First-principles data

## Fe2Pd [No. 187]
PBEsol results
remark: doubtful
volume of the conventional unit cell (6 atoms): 76.23 Å³

## oxygen [No. 41]
r2SCAN+D4 results
volume of the conventional unit cell: 177.6 Å³
number of atoms in the cell: 12

## SrZn3Al [No. 107]
optPBE-vdW results
volume of the conventional unit cell: 213.9 Å³
number of formula units Z: 2
volume per atom: 21.39 Å³

## Mn4Cu3Al [No. 71]
PBEsol results
volume of the conventional unit cell (Z = 2): 179.3 Å³

## RhCu [No. 123]
r²SCAN results
volume of the conventional unit cell (2 atoms): 25.72 Å³

## t-hafnium oxide
r2SCAN+rVV10 results
volume of the conventional unit cell: 65.08 Å³
number of formula units Z: 2

## rocksalt aluminum nitride
r2SCANh results
volume of the conventional unit cell (8 atoms): 65.36 Å³

## Zn3P2O8 [No. 2]
PBEsol results
volume of the conventional unit cell (Z = 1): 146.1 Å³

## ZrW4C5 [No. 194]
PBE results
volume of the conventional unit cell: 221.0 Å³
number of atoms in the cell: 20
volume per atom: 11.05 Å³

## NiC2N2S2 [No. 2]
r2SCAN+rVV10 results
volume of the conventional unit cell: 109.5 Å³
number of atoms in the cell: 7
volume per atom: 15.64 Å³

## Sc2O [No. 186]
r2SCAN+rVV10 results
volume of the conventional unit cell: 92.63 Å³
number of formula units Z: 2
volume per atom: 15.44 Å³

## WMo2SiN2 [No. 99]
PBEsol results
volume of the conventional unit cell (Z = 1): 69.74 Å³
volume per atom: 11.62 Å³

## Ba4Hf3O10 [No. 139]
vdW-DF2 results
volume of the conventional unit cell: 557.3 Å³
number of atoms in the cell: 34

## rocksalt cadmium oxide
optB88-vdW results
volume of the conventional unit cell: 106.6 Å³
number of formula units Z: 4

## B1 scandium phosphide
LDA results
volume of the conventional unit cell: 141.3 Å³
number of formula units Z: 4

## Sr2ZnMoO6 [I4/m]
PET-OMAD-S (machine-learned potential) results
volume of the conventional unit cell (20 atoms): 245.4 Å³

## Lu4PtGa12 [No. 229]
r²SCAN results
volume of the conventional unit cell: 604.5 Å³
number of formula units Z: 2
volume per atom: 17.78 Å³

## SnGe2Si2 [No. 160]
r2SCAN+rVV10 results
volume of the conventional unit cell (hexagonal axes): 712.4 Å³
number of formula units Z: 6

## Y2ScGaN4 [No. 12]
PBEsol results
volume of the conventional unit cell: 198.0 Å³
number of formula units Z: 2

## MgCuAs [No. 129]
HSE06 results
volume of the conventional unit cell (6 atoms): 99.44 Å³

## Mg6Hg5 [No. 72]
r²SCAN results
volume of the conventional unit cell (44 atoms): 947.3 Å³

## ScTiSn [No. 139]
r²SCAN results
volume of the conventional unit cell (Z = 4): 261.2 Å³

## GaAl2BSb4 [Pm]
r2SCAN+SOC results
volume of the conventional unit cell (8 atoms): 209.7 Å³

## zincblende aluminum phosphide [No. 216]
PBEsol results
volume of the conventional unit cell: 163.4 Å³
number of formula units Z: 4

## niobium pentoxide [No. 10]
PET-OMat-S (machine-learned potential) results
volume of the conventional unit cell (Z = 1): 101.1 Å³

## Pb7Bi4Se13 [No. 12]
r2SCAN+rVV10 results
volume of the conventional unit cell: 1398 Å³
number of atoms in the cell: 48

## CuAgBr2Cl2 [No. 5]
HSE06+D3(BJ) results
remark: not the ground state; doubtful: the cell isn't fully relaxed
volume of the conventional unit cell (Z = 4): 585.9 Å³

## TaNbGa6 [No. 67]
MACE-MPA-0 (machine-learned potential) results
volume of the conventional unit cell: 502.5 Å³
number of formula units Z: 4

## Cu4ZrTe4 [No. 121]
r2SCAN+rVV10 results
volume of the conventional unit cell: 439.2 Å³
number of atoms in the cell: 18

## AgBGeS4 [No. 82]
r²SCAN results
volume of the conventional unit cell: 279.7 Å³
number of atoms in the cell: 14

## palladium diselenide [No. 205]
PBE results
volume of the conventional unit cell: 246.2 Å³
number of formula units Z: 4

## AgScF6 [No. 225]
r²SCAN results
volume of the conventional unit cell: 536.6 Å³
number of atoms in the cell: 32